Calculated properties

According to PET-OMat-S (machine-learned potential), copper gallium ditelluride (space group P3m1, No. 156) has a unit-cell volume of 113.7 Å³ and a number of formula units Z of 1.
According to r2SCAN+rVV10, K6P4W (space group P63mc, No. 186) has a unit-cell volume (Z = 2) of 682.2 Å³.
According to HSE06+D3, CdI2-type stannic selenide has a unit-cell volume of 73.92 Å³ and a number of atoms in the cell of 3.
At the PBEsol level, LaPd4Ge2 (space group P42/mnm) shows a unit-cell volume of 241.4 Å³ and a number of formula units Z of 2.